DFT results

Q: What does DFT (r2SCAN) give for Ba4SrZn5 (P4/mmm)?
A: The states at the Fermi level per eV per atom of its element (Ba 5d) is 0.89, the states at the Fermi level per eV per atom of its element (Sr 4d) is 0.82 and the states at the Fermi level per eV per atom of its element (Zn 3d) is 0.005.

Task: estimate the DFT (r2SCAN) result for Zr2TiNbN (P4/mmm).
Answer: states at the Fermi level per eV per atom of its element (Zr 4d) 0.53, states at the Fermi level per eV per atom of its element (Ti 3d) 0.53, states at the Fermi level per eV per atom of its element (Nb 4d) 0.94 and states at the Fermi level per eV per atom of its element (N 2p) 0.021

Task: estimate the DFT (r2SCAN) result for La3RhIr2Sn3 (P-62m).
Answer: states at the Fermi level per eV per atom of its element (La 5d) 0.77, states at the Fermi level per eV per atom of its element (La 4f) 0.11, states at the Fermi level per eV per atom of its element (Rh 4d) 0.56, states at the Fermi level per eV per atom of its element (Ir 5d) 0.57, states at the Fermi level per eV per atom of its element (Sn 5s) 0.027 and states at the Fermi level per eV per atom of its element (Sn 5p) 0.64

Q: What does DFT (r2SCAN) give for YGa2Sn2 (Cmcm)?
A: The states at the Fermi level per eV per atom of its element (Y 4d) is 0.48, the states at the Fermi level per eV per atom of its element (Ga 4s) is 0.096, the states at the Fermi level per eV per atom of its element (Ga 4p) is 0.22, the states at the Fermi level per eV per atom of its element (Sn 5s) is 0.069 and the states at the Fermi level per eV per atom of its element (Sn 5p) is 0.31.

Task: estimate the DFT (r2SCAN) result for NbPt9Cu2 (P4/mmm).
Answer: states at the Fermi level per eV per atom of its element (Nb 4d) 0.99, states at the Fermi level per eV per atom of its element (Pt 5d) 0.99 and states at the Fermi level per eV per atom of its element (Cu 3d) 0.51

Q: What does DFT (r2SCAN) give for Nb6VZn (I4/mmm)?
A: The states at the Fermi level per eV per atom of its element (Nb 4d) is 0.97, the states at the Fermi level per eV per atom of its element (V 3d) is 0.94 and the states at the Fermi level per eV per atom of its element (Zn 3d) is 0.034.

Task: estimate the DFT (r2SCAN) result for BaMg5Sn2 (Immm).
Answer: states at the Fermi level per eV per atom of its element (Ba 5d) 0.42, states at the Fermi level per eV per atom of its element (Sn 5s) 0.026 and states at the Fermi level per eV per atom of its element (Sn 5p) 0.24

Task: estimate the DFT (r2SCAN) result for Sr3Au4Al7 (C2/m).
Answer: states at the Fermi level per eV per atom of its element (Sr 4d) 0.49, states at the Fermi level per eV per atom of its element (Au 5d) 0.074 and states at the Fermi level per eV per atom of its element (Al 3p) 0.38

Q: What does DFT (r2SCAN) give for BaMg3Zn2 (P6/mmm)?
A: The states at the Fermi level per eV per atom of its element (Ba 5d) is 0.97 and the states at the Fermi level per eV per atom of its element (Zn 3d) is 0.005.

Task: estimate the r²SCAN+U result for Ca2LaMn4AmO12 (Pm).
Answer: states at the Fermi level per eV per atom of its element (Ca 3d) 0.008, states at the Fermi level per eV per atom of its element (La 5d) 0.018, states at the Fermi level per eV per atom of its element (La 4f) 0.007, states at the Fermi level per eV per atom of its element (Mn 3d) 0.32, states at the Fermi level per eV per atom of its element (Am 6d) 0.031 and states at the Fermi level per eV per atom of its element (Am 5f) 1.88

Task: estimate the DFT (r2SCAN) result for TaWGe (P-62m).
Answer: states at the Fermi level per eV per atom of its element (Ta 5d) 0.28, states at the Fermi level per eV per atom of its element (W 5d) 0.47, states at the Fermi level per eV per atom of its element (Ge 4s) 0.008 and states at the Fermi level per eV per atom of its element (Ge 4p) 0.063

Task: estimate the DFT (r2SCAN) result for TiCoPd2 (P4/mmm).
Answer: states at the Fermi level per eV per atom of its element (Ti 3d) 0.38, states at the Fermi level per eV per atom of its element (Co 3d) 0.91 and states at the Fermi level per eV per atom of its element (Pd 4d) 0.19

Q: What does DFT (r2SCAN) give for Zr2PdPtGa2 (P-6m2)?
A: The states at the Fermi level per eV per atom of its element (Zr 4d) is 0.59, the states at the Fermi level per eV per atom of its element (Pd 4d) is 0.20, the states at the Fermi level per eV per atom of its element (Pt 5d) is 0.21, the states at the Fermi level per eV per atom of its element (Ga 4s) is 0.024 and the states at the Fermi level per eV per atom of its element (Ga 4p) is 0.27.

Q: What does DFT (r2SCAN) give for Tb3Ni7B2 (P6_3/mmc)?
A: The states at the Fermi level per eV per atom of its element (Tb 5d) is 0.43, the states at the Fermi level per eV per atom of its element (Ni 3d) is 0.41 and the states at the Fermi level per eV per atom of its element (B 2p) is 0.28.

Q: What does DFT (r2SCAN) give for Pt2Cu3Ga (Pmm2)?
A: The states at the Fermi level per eV per atom of its element (Pt 5d) is 0.23, the states at the Fermi level per eV per atom of its element (Cu 3d) is 0.10, the states at the Fermi level per eV per atom of its element (Ga 4s) is 0.054 and the states at the Fermi level per eV per atom of its element (Ga 4p) is 0.25.

Task: estimate the DFT (r2SCAN) result for BaPtGe3 (I4mm).
Answer: states at the Fermi level per eV per atom of its element (Ba 5d) 0.19, states at the Fermi level per eV per atom of its element (Pt 5d) 0.22, states at the Fermi level per eV per atom of its element (Ge 4s) 0.041 and states at the Fermi level per eV per atom of its element (Ge 4p) 0.30

Q: What does DFT (r2SCAN) give for SrPdAgAs2 (P4/nmm)?
A: The states at the Fermi level per eV per atom of its element (Sr 4d) is 0.14, the states at the Fermi level per eV per atom of its element (Pd 4d) is 0.26, the states at the Fermi level per eV per atom of its element (Ag 4d) is 0.081, the states at the Fermi level per eV per atom of its element (As 4s) is 0.021 and the states at the Fermi level per eV per atom of its element (As 4p) is 0.40.

Q: What does DFT (r2SCAN) give for V6GaAl2 (P-1)?
A: The states at the Fermi level per eV per atom of its element (V 3d) is 1.02, the states at the Fermi level per eV per atom of its element (Ga 4s) is 0.025, the states at the Fermi level per eV per atom of its element (Ga 4p) is 0.14 and the states at the Fermi level per eV per atom of its element (Al 3p) is 0.12.

Task: estimate the DFT (r2SCAN) result for PdCuAuAl (F-43m).
Answer: states at the Fermi level per eV per atom of its element (Pd 4d) 0.23, states at the Fermi level per eV per atom of its element (Cu 3d) 0.11, states at the Fermi level per eV per atom of its element (Au 5d) 0.090 and states at the Fermi level per eV per atom of its element (Al 3p) 0.41

Q: What does r²SCAN+U give for Ag3FePd3O8 (C2/m)?
A: The states at the Fermi level per eV per atom of its element (Ag 4d) is 0.035, the states at the Fermi level per eV per atom of its element (Fe 3d) is 0.28, the states at the Fermi level per eV per atom of its element (Pd 4d) is 0.49 and the states at the Fermi level per eV per atom of its element (O 2p) is 0.16.

Task: estimate the DFT (r2SCAN) result for HfRuPtAl (I-4m2).
Answer: states at the Fermi level per eV per atom of its element (Hf 5d) 0.21, states at the Fermi level per eV per atom of its element (Ru 4d) 0.25, states at the Fermi level per eV per atom of its element (Pt 5d) 0.11 and states at the Fermi level per eV per atom of its element (Al 3p) 0.14

Q: What does DFT (r2SCAN) give for V2RuRh3 (P2/m)?
A: The states at the Fermi level per eV per atom of its element (V 3d) is 1.04, the states at the Fermi level per eV per atom of its element (Ru 4d) is 0.81 and the states at the Fermi level per eV per atom of its element (Rh 4d) is 0.43.

Task: estimate the r²SCAN+rVV10 result for Ba4TeAt4 (C2/m).
Answer: states at the Fermi level per eV per atom of its element (Ba 5d) 0.94, states at the Fermi level per eV per atom of its element (Te 5s) 0.006, states at the Fermi level per eV per atom of its element (Te 5p) 0.032 and states at the Fermi level per eV per atom of its element (At 6p) 0.044

Q: What does DFT (r2SCAN) give for Cu3Au8In2 (Cmmm)?
A: The states at the Fermi level per eV per atom of its element (Cu 3d) is 0.089, the states at the Fermi level per eV per atom of its element (Au 5d) is 0.089, the states at the Fermi level per eV per atom of its element (In 5s) is 0.097 and the states at the Fermi level per eV per atom of its element (In 5p) is 0.54.